DFT-r2SCAN run on ordered In₀.₅Al₀.₅P (R-3m), using the InGaP₂ cell parameters finished: electronic density of states near the Fermi level (within about 0.2 eV) = 0.438 states/eV per atom, Fermi-surface average of v_F = 5.570 10⁵ m/s, isotropically averaged Drude plasma energy = 5.067 eV, in-plane Drude plasma frequency = 4.754 eV, Drude ħω_p (c-axis component) = 5.642 eV, bulk resistivity × MFP, directional mean = 13.45 10⁻¹⁶ Ω m²
r2SCAN+rVV10 run on SrAs (P63/mmc) finished: E_form = -1.24 eV/atom
DFT (LDA) run on 1T-hafnium disulphide, 2D sheet, 2-layer finished: cleavage energy E_cl = 0.20 J m-2
r2SCAN, of the electrons alone run on CaCl₂ (calcium dichloride) (Pa-3) finished: real part of the refractive index = 1.690, Δn = 0.000 [experiment: CaCl2 (phase not stated): refractive index 1.52 (orthorhombic)]
r2SCAN+U run on LiNiO₂ (lithium nickelate) (Pna2₁) finished: largest atomic magnetic moment = 1.85 μB, volume magnetization μ_0M = 0.00 T, energy advantage of parallel spin alignment over the best alternative arrangement = -101 meV per magnetic atom
PBEsol+SOC run on rutile-type rhodium(IV) oxide finished: electronic density of states near the Fermi level (within about 0.2 eV) = 0.597 states/eV per atom
PET-MAD-S 1.6+D3(BJ) (machine-learned potential) run on W3S4Se2 (Cm), sheet, 2 layers finished: cleavage energy E_cl = 0.51 J m-2
r2SCAN+rVV10 run on K2NaSe2Br (P63/mmc) finished: crystal density = 2.96 g/cm3, ΔE vs. competing phases = 29 meV/atom, atomisation energy per atom = 2.99 eV/atom
DFT-r2SCAN run on NiZnS4 (P21/c), (010) surface, 11.4 Å film finished: electronic density of states near the Fermi level (within about 0.2 eV) = 0.436 states/eV per atom
DFT-r2SCAN run on Hg1 Na1 (Cmmm) finished: E_form = -0.26 eV/atom [experiment: Hg1 Na1 (Cmcm): formation enthalpy -42.6 kJ/mol (298 K)]
DFT-r2SCAN run on Pt2Si (I4/mmm), +3% biaxial strain in the (001) plane finished: electronic density of states near the Fermi level (within about 0.2 eV) = 0.452 states/eV per atom, Fermi-surface average of v_F = 6.344 10⁵ m/s, isotropically averaged Drude plasma energy = 6.841 eV, in-plane Drude plasma frequency = 7.205 eV, Drude ħω_p (c-axis component) = 6.049 eV, bulk resistivity × MFP, directional mean = 9.672 10⁻¹⁶ Ω m²
DFT-r2SCAN run on Tc₄CH (Cmcm) finished: V/N = 11.1 Å³/atom